First-principles data

Formula	Symmetry	System	lab value	Method	Remark	Result
Ti₃Co₄Ge₄	Immm, #71	-	-	r2SCAN	-	Co-site V_zz -2.66 ×10²¹ V/m²; Co-site field-gradient asymmetry parameter 0.17; absolute value of eQV_zz/h at the cobalt nucleus 27.0 MHz; highest-frequency Co NQR line 5.76 MHz
Ga4NPAs2	P-4m2	-	-	HSE06	-	calculated widest gap in the density of states around E_F 0.737 eV; calculated energy of the lowest unoccupied state relative to the highest occupied state 0.737 eV
rutile titania	-	Fᵢ migration, charge state -1	-	RPA+ on r2SCAN's orbitals	In r2SCAN a form with the displaced host atom further from the guest, or the host further rearranged, lies up to 0.2 eV below the lowest compact form; this method missed its lab check	energy barrier to migration along [0 0 1] 0.26 eV
RbKBaSrBr₆	R3, #146	-	-	PET-OMAD-S+D3(BJ) (machine-learned potential)	-	lowest zone-center optical phonon frequency (negative if imaginary) 35.94 cm^-1
BaBi₂O₄	C2/m, #12	at 300 K	-	r2SCAN+rVV10	-	median group speed of heat-carrying modes in the direction of poorest heat conduction 1.1 km/s; median τ_ph (heat carriers, lowest-κ direction) 22 ps
lanthanum disulphide	C2/m, #12	on the lattice of LaSe2	-	r2SCAN	-	lowest zone-center optical phonon frequency (negative if imaginary) 55.18 cm^-1; average ε_∞ 5.851; direction-averaged n(0) 2.419
amorphous Bi50Pb36Zr14 oxide	-	-	-	r2SCAN+rVV10	a learned potential made the glass; the cells have voids	specific heat capacity in the harmonic approximation at 500 K 0.261 kJ/(kg K); specific heat capacity in the harmonic approximation at 600 K 0.266 kJ/(kg K)
Mg₈Ir₂Zn	C2/m, #12	-	-	r2SCAN	-	energy width ΔE of the hyperbolic window 0.00 eV; average imaginary part of the interband relative permittivity (800–2500 nm) 44
Ti₅Co₄Ir	P4/mmm, #123	193Ir Mössbauer resonance	-	r2SCAN	-	Ir isomer shift δ (vs. Ir metal) 1.37 mm/s
10H-carborundum	P3m1, #156	self-trapped electron polaron	-	r2SCAN	no self-trapped carrier was found	E_ST 0.00 eV
ScCrB₄	Pbam, #55	-	-	r2SCAN	-	resistivity–mean free path product along the worst axis 261 ×10⁻¹⁶ Ω m²
melt-quenched amorphous 59Ta₂O₅-22Y₂O₃-19Al₂O₃ (mol%)	-	-	-	r2SCAN+rVV10	a learned potential made the glass; this method failed its lab check; its conductivities tend to be low	Allen–Feldman κ at 100 K 0.374 W/(m K); Allen–Feldman κ at 150 K 0.508 W/(m K); Allen–Feldman κ at 200 K 0.606 W/(m K); Allen–Feldman κ at 250 K 0.678 W/(m K); Allen–Feldman κ at 400 K 0.800 W/(m K); Allen–Feldman κ at 500 K 0.840 W/(m K)
Sc₄Ge₃	I-43d, #220	-	-	r2SCAN	-	reflectance at a wavelength of 450 nm 44 %; reflectance at a wavelength of 550 nm 49 %; reflectance at a wavelength of 633 nm 48 %; reflectance at a wavelength of 650 nm 49 %
Sc₃Zr₂Co₂	C2/m, #12	-	-	MACE-MPA-0 (machine-learned potential)	-	lowest zone-center optical phonon frequency (negative if imaginary) 83.39 cm^-1
RbScO₂(10-11) slab	R-3m, #166	outermost layer a half layer of Rb, subsurface O, from the bulk band edges	-	HSE06	-	conduction band minimum below the vacuum level -1.90 eV
Sc₂MgIr₄Al	P4/mmm, #123	-	-	r2SCAN	-	reflectance at a wavelength of 450 nm 41 %; reflectance at a wavelength of 550 nm 59 %; reflectance at a wavelength of 633 nm 62 %; reflectance at a wavelength of 650 nm 62 %
BaCa₂Sn	Cmcm, #63	-	-	r2SCAN-L	doubtful: it includes the strain energy of another functional's geometry	ΔH_f -0.52 eV per atom
YPd₆O₈	Fm-3m, #225	-	-	r2SCAN	-	volume-specific absorption cross-section σ_abs/V of a small sphere in H₂O (400–700 nm) 10 μm²/μm³; volume-specific absorption cross-section σ_abs/V of a small sphere in H₂O (700–1350 nm) 1.5 μm²/μm³
LaSb₃S₆	P2₁/m, #11	-	-	HSE06+D3	relaxed again to a volume 10% smaller than its try's	bulk modulus calculated with the HSE06 hybrid functional 41 GPa; elastic shear modulus μ at the HSE06 level 23 GPa; HSE06 Young's modulus 58 GPa
Ho(0001)/YH₂(111)	-	-	-	r2SCAN+rVV10	-	work of separation W_sep 2.05 J m-2; shortest interfacial contact distance 2.22 Å; junction contact potential 0.392 eV
RbPbTiCl₆	P1, #1	-	-	r2SCAN+U+rVV10	-	absolute value of the spin moment μ_S at the Ti site (SOC included) 0.81 μ_B; total spin magnetic moment with spin-orbit coupling 1.00 μB per formula unit
Ta₄Nb₄Mo(110) slab	I4/mmm, #139	13.8 Å film	-	r2SCAN+SOC	doubtful: it includes the strain energy of another functional's geometry	surface energy per unit area 2.34 J m-2
Al₆C₃N₂	R-3m, #166	Mn dopant on an Al site (next to 1 C and 3 N), 1 in 24	-	r2SCAN+rVV10	-	total spin magnetic moment of the cell 4 μ_B; highest spin moment of any atom 3.734 μ_B
Sr₂P₆O₁₇	P2₁, #4	-	-	r2SCAN	-	elastic constant C44 21.5 GPa; elastic constant C55 36.0 GPa; elastic constant C66 20.2 GPa; elastic constant C15 3.2 GPa; elastic constant C25 2.4 GPa; elastic constant C35 -7.8 GPa
TaVRu	I4mm, #107	-	-	r2SCAN	-	resistivity–mean free path product along the worst axis 19.1 ×10⁻¹⁶ Ω m²
orthorhombic perovskite calcium hafnium oxide(100) slab	-	-	-	r2SCAN+rVV10	-	surface energy per unit area 1.70 J m-2
brannerite-type ZnV2O6	C2/m	-	-	r2SCAN	-	Fröhlich α (electrons) 3.46; electron polaron binding energy E_p 222 meV; m*_pol (electron) 6.1 m_e; dimensionless Fröhlich hole–phonon coupling constant 2.61; hole polaron binding energy 173 meV; polaron-renormalised hole mass 2.7 m_e
KAgHfS₃	P2₁/m, #11	-	-	r2SCAN	-	normalized first moment of the occupied S 3p projected density of states about the VBM -2.76 eV
Sr₃GaWO₇	I4mm, #107	-	-	Meep, on r2SCAN+U with the gap of HSE06	-	wire grid polarizer contrast ratio at 248 nm 18.0 dB; wire-grid polarizer transmittance at 248 nm 56 %
Cs₂AgCl₃	Pnma, #62	-	-	r2SCAN+rVV10	-	√⟨u_a²⟩ of Cl at 298 K 0.165 Å; rms displacement u_rms of Cl along [010] at T = 298 K 0.174 Å; square root of the c-axis mean-square displacement (MSD) of Cl at 298 K 0.169 Å
Ni₄Rh₃Zn	I4/mmm, #139	-	-	r2SCAN	-	ħω_p 4.37 eV; Fermi-surface rms average of v_F 3.30 ×10⁵ m/s; ρ·λ 10.2 ×10⁻¹⁶ Ω m²; ħω_p,min 3.42 eV; Drude plasma energy (maximum over directions) 4.77 eV; best-axis ρλ 8.94 ×10⁻¹⁶ Ω m²
bayerite alumina trihydrate	-	-	Al(OH)3 (phase not stated): density 2.4 g/cm³ (288 to 298 K)	r2SCAN+rVV10	-	distance to the convex hull 15 meV atom⁻¹; crystal binding energy relative to isolated atoms 4.67 eV per atom; crystallographic density D_x 2.59 g/cm3